| crystal | symmetry | method | result |
|---|---|---|---|
| tetragonal Sr₂Pt₃AgGe₄ (strontium platinum silver germanide) | P4̄m2, no. 115 | r²SCAN | unscreened intraband plasma energy 4.58 eV; smallest principal Drude plasma energy ħω_p 2.88 eV; ħω of the lowest plasmon 13.07 eV; plasmonic figure of merit −ε′/ε″ at 633 nm 0.80; αs (opaque sample) 36 %; T_vis of a 10 nm film 39 % |
| orthorhombic intermetallic Mg₃Al₂ | Cmmm, no. 65 | r²SCAN | unscreened intraband plasma energy 8.67 eV; smallest principal Drude plasma energy ħω_p 8.41 eV; ħω of the lowest plasmon 12.76 eV; plasmonic figure of merit −ε′/ε″ at 633 nm 2.0; αs (opaque sample) 12 %; T_vis of a 10 nm film 17 % |
| Zr3ZnN | Pm-3m | r²SCAN | unscreened intraband plasma energy 3.56 eV; ħω of the lowest plasmon 4.81 eV; width of the transparent region above the plasmon frequency 0.00 eV; αs (opaque sample) 47 %; T_vis of a 10 nm film 20 %; average interband dielectric loss factor ε″ over the 800–2500 nm band 25 |
| orthorhombic intermetallic Ca₃Pd | Cmcm, no. 63 | r²SCAN | unscreened intraband plasma energy 2.87 eV; smallest principal Drude plasma energy ħω_p 2.33 eV; ħω of the lowest plasmon 9.19 eV; plasmonic figure of merit −ε′/ε″ at 633 nm 1.4; αs (opaque sample) 31 %; T_vis of a 10 nm film 56 % |